Computed values

* NaRuO3 (space group Imma): r²SCAN largest altermagnetic band splitting 0.28 eV, avg. altermagnetic splitting ΔE_avg 0.049 eV, E(lowest non-altermagnetic order) − E(lowest altermagnetic order) 21.9 meV per magnetic atom